| Formula | Space group | Functional | Result |
|---|---|---|---|
| SrMn6Ge6 | Cmmm | r²SCAN | C11 65.3 GPa; C12 39.0 GPa; C13 41.4 GPa; C22 108 GPa; C23 37.4 GPa; C33 194 GPa |
| Ba8PdPt2In | P2/m | r²SCAN | C46 3.3 GPa |
| Ca4O3F2 | C2/m | r²SCAN | C44 35.0 GPa; C55 32.4 GPa; C66 55.6 GPa; C15 -8.8 GPa; C25 -4.9 GPa; C35 -3.7 GPa |
| Ti3P-type Nb3Si | P42/n | r²SCAN | C16 4.0 GPa |
| CrTiO3 | P1 | r2SCAN+U | C24 0.5 GPa; C25 6.4 GPa; C26 -5.6 GPa; C34 -1.9 GPa; C35 1.5 GPa; C36 -2.5 GPa |
| C12H12N4O3 | P-1 | r2SCAN+rVV10 | C44 12.1 GPa; C55 9.9 GPa; C66 8.2 GPa; C14 -4.3 GPa; C15 3.9 GPa; C16 -2.7 GPa |
| Co2FeSi | P4/mmm | r²SCAN | C11 276 GPa; C12 166 GPa; C13 166 GPa; C33 338 GPa; C44 139 GPa; C66 139 GPa |
| TaW | Pm-3m | r²SCAN | C11 371 GPa; C12 201 GPa; C44 64.4 GPa |
| Tb2SnS5 | Pbam | r²SCAN | C44 57.9 GPa; C55 43.9 GPa; C66 44.5 GPa |
| face-centered cubic neodymium | - | r²SCAN | C11 45.6 GPa; C12 27.3 GPa; C44 25.0 GPa |
| C12H12Cu2O4S4 | P21/c | r2SCAN+rVV10 | C44 19.9 GPa; C55 16.0 GPa; C66 20.7 GPa; C15 3.2 GPa; C25 12.0 GPa; C35 -4.5 GPa |
| ZnIn2Ga3 | Cm | r²SCAN | C46 2.5 GPa |
| La11V4O26 | P-1 | r2SCAN+U | C24 -7.0 GPa; C25 -1.2 GPa; C26 1.2 GPa; C34 -10.9 GPa; C35 -1.7 GPa; C36 10.2 GPa |
| La6CoRh2Pd | R3 | r²SCAN | C15 2.9 GPa |
| CaLa2ZrAs4 | P2/m | r2SCAN+rVV10 | C11 140 GPa; C12 39.5 GPa; C13 53.5 GPa; C22 133 GPa; C23 52.6 GPa; C33 122 GPa |
| C8H9NO2S | P-1 | r2SCAN+rVV10 | C45 -1.4 GPa; C46 2.5 GPa; C56 0.2 GPa |
| SrZn2AlGe | Imm2 | r²SCAN | C44 56.0 GPa; C55 61.5 GPa; C66 43.3 GPa |
| Ta5NbIr2 | P-4m2 | r²SCAN | C11 514 GPa; C12 124 GPa; C13 129 GPa; C33 508 GPa; C44 103 GPa; C66 101 GPa |
| Zr4TiSiSb2 | I4/mcm | r²SCAN | C11 232 GPa; C12 93.1 GPa; C13 68.6 GPa; C33 220 GPa; C44 50.5 GPa; C66 91.7 GPa |
| YPd3Si | P4mm | r²SCAN | C11 188 GPa; C12 89.0 GPa; C13 121 GPa; C33 211 GPa; C44 51.8 GPa; C66 58.8 GPa |
| Cs2MnF5 | P4/mmm | r2SCAN+U | C11 39.0 GPa; C12 5.1 GPa; C13 16.3 GPa; C33 69.9 GPa; C44 14.1 GPa; C66 5.9 GPa |
| LaNi2O4 | C2/c | r2SCAN+U | C46 3.2 GPa |
| silicon monotelluride | Cmc21 | r2SCAN+rVV10 and r2SCAN | C44 9.8 GPa; C55 9.3 GPa; C66 25.5 GPa |
| C30H24N4 | P-1 | r2SCAN+rVV10 | C44 6.1 GPa; C55 4.4 GPa; C66 5.9 GPa; C14 2.0 GPa; C15 -0.2 GPa; C16 -3.7 GPa |
| La6PtO12 | R-3 | r²SCAN | C11 193 GPa; C12 98.8 GPa; C13 85.1 GPa; C33 199 GPa; C44 51.7 GPa; C14 1.2 GPa |
| Zn2Ga5Al2 | P-1 | r²SCAN | C45 2.2 GPa; C46 -4.3 GPa; C56 1.3 GPa |
| Mg5Zr | C2/m | r²SCAN | C46 11.0 GPa |
| La4Pt2Au3 | P-3m1 | r²SCAN | C11 127 GPa; C12 81.8 GPa; C13 64.1 GPa; C33 62.4 GPa; C44 21.7 GPa; C14 3.8 GPa |
| SnI2O6F2 | P21 | r2SCAN+rVV10 | C11 100 GPa; C12 19.6 GPa; C13 31.0 GPa; C22 58.2 GPa; C23 23.0 GPa; C33 83.7 GPa |
| ZnMnSe2 | R3m | r²SCAN | C11 89.3 GPa; C12 41.1 GPa; C13 39.8 GPa; C33 103 GPa; C44 17.7 GPa; C14 -7.1 GPa |
| C11H12OS2 | P-1 | r2SCAN+rVV10 | C11 19.5 GPa; C12 10.2 GPa; C13 11.2 GPa; C22 15.1 GPa; C23 8.9 GPa; C33 15.1 GPa |
| BaSbF | P21/m | r2SCAN+rVV10 | C46 -7.2 GPa |